First-principles data

| compound | symmetry | case | theory | result |
|---|---|---|---|---|
| strontium calcium oxide SrCa3O4 | No. 221 | biaxial ε∥ = +2%, (001) plane | DFT (r2SCAN) | energy relative to the unstrained cell 8.205 meV/atom; mean in-plane stress, positive in tension 4.241 GPa |
| titanium tantalum silicide TiTaSi | No. 70 | - | r2SCAN, from the optical spectrum | plasma energy of the free electrons 3.23 eV |